First-principles data

| Compound | Symmetry | Functional | Result |
|---|---|---|---|
| CoCO3 | R-3c | PBE | unit cell volume (hexagonal axes) 286.5 Å³; number of atoms in the cell 30 |
| Cs2PdC2 | P-3m1 | r2SCAN+rVV10 | unit cell volume (Z = 1) 143.2 Å³ |
| Si2N2O | Cmc21 | PBEsol | unit-cell volume (Z = 4) 241.6 Å³; volume per atom 12.08 Å³ |
| lawrencite (FeCl2) | R-3m | vdW-DF-cx | cell volume V (hexagonal axes) 181.1 Å³; number of formula units Z 3 |
| BiMoN3 | C2/c | PET-MAD-S 1.6 (machine-learned potential) | volume of the conventional unit cell (40 atoms) 657.1 Å³ |
| Ta4WV | P4/mmm | PET-MAD-S 1.6 (machine-learned potential) | volume of the unit cell 101.9 Å³; number of formula units Z 1 |
| Sc5Rh3S12 | R-3 | r2SCAN | conventional cell volume (hexagonal axes, Z = 3) 1214 Å³ |
| layered perovskite Sr2VO4 | - | r2SCANh | cell volume V 185.2 Å³; number of formula units Z 2 |
| NaSn | I41/acd | r2SCAN | unit cell volume 1900 Å³; number of atoms in the cell 64 |
| ordered PbSe0.25Te0.75 | P4/mmm | GFN1-xTB (tight binding) | cell volume V 233.7 Å³; number of atoms in the cell 8 |
| GaAl3N4 | C2/m | SevenNet-l3i5 (machine-learned potential) | unit-cell volume 139.5 Å³; number of formula units Z 2; volume per atom 8.720 Å³ |
| PbV2O6 | C2/m | r2SCAN+rVV10 | unit cell volume (Z = 4) 493.2 Å³ |
| tetragonal CaTiO3 perovskite | - | PBEsol | volume of the unit cell 221.1 Å³; number of formula units Z 4 |
| In7Ga24AsO48 | Cm | B3LYP | volume of the conventional unit cell 1965 Å³; number of atoms in the cell 160; volume per atom 12.28 Å³ |
| MgPd5P4 | P4/mbm | r2SCAN+rVV10 | volume of the conventional unit cell (Z = 2) 311.4 Å³ |
| Y6AlSn | P4/mmm | PET-OMAD-S (machine-learned potential) | unit cell volume (8 atoms) 212.0 Å³ |
| WSi2C3 | P3m1 | optB88-vdW | volume of the unit cell (6 atoms) 68.24 Å³ |
| HfSe2 | Pca2_1 | LDA | unit cell volume 261.3 Å³; number of formula units Z 4 |
| clausthalite (PbSe) | - | PBE | unit-cell volume 239.6 Å³; number of atoms in the cell 8 |
| Al3Ga3As4P2 | Cm | GFN1-xTB (tight binding) | volume of the conventional unit cell (24 atoms) 536.7 Å³; volume per atom 22.36 Å³ |
| Ag2Sb2Te3Se | I4/mmm | SevenNet-l3i5 (machine-learned potential) | volume of the conventional unit cell 441.7 Å³; number of atoms in the cell 16 |
| Cd2SnO4 | Pbam | CHGNet 0.3.0+D3(BJ) (machine-learned potential) | volume of the unit cell (Z = 2) 181.5 Å³; volume per atom 12.96 Å³ |
| Na7Ga9S16 | P1 | r2SCAN+rVV10 | unit-cell volume 1368 Å³; number of formula units Z 2 |
| Ag4HgGe2S7 | Cc | MACE-MPA-0+D3(BJ) (machine-learned potential) | conventional cell volume 1241 Å³; number of atoms in the cell 56 |
| PbTiO3 | C2/m | HSE06 | volume of the conventional unit cell (20 atoms) 285.0 Å³ |
| Sr2PtPd3Ga4 | P-4m2 | PET-OMat-S (machine-learned potential) | unit-cell volume (10 atoms) 205.7 Å³; volume per atom 20.57 Å³ |
| NiAl2 | I4/mcm | MACE-MPA-0 (machine-learned potential) | unit cell volume (12 atoms) 167.4 Å³; volume per atom 13.95 Å³ |
| apatite-type Sr5V3O12Br | - | r2SCAN | cell volume V 674.9 Å³; number of formula units Z 2 |
| Fe2OCl2 | I4/mmm | r2SCAN+U | unit-cell volume (Z = 2) 186.7 Å³ |
| V3W3Mo | P-1 | MACE-MPA-0 (machine-learned potential) | cell volume 210.8 Å³; number of formula units Z 2 |
| Pt2B | P6_3/mmc | LDA | volume of the unit cell 73.70 Å³; number of formula units Z 2 |
| MgAs2P2 | P2_1/c | r2SCAN | volume of the conventional unit cell (Z = 2) 215.9 Å³; volume per atom 21.59 Å³ |